DFT results

1. CdZnSn2Sb4 (space group I-4): r²SCAN+rVV10 volume of the unit cell (16 atoms) 523.0 Å³
2. theta-CuAl$_2$: DFT (PBEsol) unit cell volume (12 atoms) 174.6 Å³
3. LaYCo2 (space group Amm2): hybrid DFT (HSE06) conventional cell volume (Z = 2) 191.1 Å³
4. PtGa2Cl8 (space group C2/m): r²SCAN+rVV10 volume of the unit cell 583.7 Å³, number of formula units Z 2
5. Ga$_4$AuPd (space group I4$_1$/amd): DFT (r2SCAN) volume of the conventional unit cell (Z = 4) 434.2 Å³
6. Ge$_3$S$_4$Te$_2$ (space group P3m1): r²SCAN+D3(BJ) unit cell volume (9 atoms) 199.8 Å³
7. ScAuO$_2$ (space group P6$_3$/mmc): DFT (r2SCAN) volume of the unit cell 110.4 Å³, number of atoms in the cell 8
8. L12 Pt$_3$Lu (space group Pm-3m): AM05 conventional cell volume (Z = 1) 64.96 Å³
9. AgVF4 (space group I41md): r²SCAN+rVV10 conventional cell volume (24 atoms) 329.3 Å³
10. AlGa$_5$Ti$_4$ (space group P4/m): DFT (r2SCAN) conventional cell volume 154.3 Å³, number of formula units Z 1, volume per atom 15.43 Å³
11. lutetium pyrogermanate (space group C2/m): MACE-MPA-0 (machine-learned potential) volume of the conventional unit cell 301.7 Å³, number of atoms in the cell 22
12. ScCuBaS$_3$ (space group P2$_1$/m): HSEsol volume of the conventional unit cell (Z = 2) 259.0 Å³, volume per atom 21.58 Å³
13. yttrium arsenide (space group F-43m): DFT (r2SCAN) volume of the conventional unit cell 268.8 Å³, number of formula units Z 4, volume per atom 33.60 Å³
14. Al$_3$Pd$_2$Ni (space group Cmmm): DFT (r2SCAN) cell volume 161.2 Å³, number of formula units Z 2
15. Pu$_4$AgO$_{12}$ (space group C2/m): DFT (r2SCAN) unit cell volume 565.8 Å³, number of atoms in the cell 34
16. PtY$_2$P$_2$S (space group P-1): r²SCAN+rVV10 unit cell volume (Z = 4) 472.8 Å³